With anisotropic Eliashberg theory in PBEsol, we obtain for KCd₂ in No. 74 a superconducting transition temperature from anisotropic Eliashberg theory of 0.3 K.
With r²SCANh, we obtain for Zn2SSe in P-4m2 (-2% biaxial strain in the (001) plane) a computed bandgap energy of 2.9 eV.
Calculations on CrB-type LaGa with PET-OMat-S (machine-learned potential) yield a heat of formation of -0.6 eV per atom.
With DD-r²SCANH with spin-orbit coupling, we obtain for LiSr₂Be(B₂O₅)(BO₃) in No. 14 a computed bandgap energy of 8.7 eV.
With r²SCAN, we obtain for LiGe₂As₃ in No. 36 a ρ_calc of 4.50 g/cm³ and a cohesive energy Ec of 3.19 eV per atom.
Calculations on perovskite KCuF₃ in No. 140 with r²SCAN yield a heat of formation of -2.4 eV per atom.
With r²SCAN+rVV10, we obtain for Cs2TlBiI6 in R-3 a highest hole effective mass in any crystal direction of 0.36 m_e, a VB1–VB2 splitting at the VBM of 0.98 eV, a minimum energy separation to the next conduction band for states near the CBM of 0.00 eV, a smallest energy separation to the next band among states near the valence band maximum of 0.86 eV, a largest effective mass of either carrier type along any direction of 0.46 m_e and a larger of the electron and hole density-of-states effective masses of 0.94 m_e.
Calculations on K₂FeAuF₆ in No. 225 (transition: Néel) with r²SCAN+U fit to orders, mean field yield a T_N^MF (total-energy mapping) of 57 K.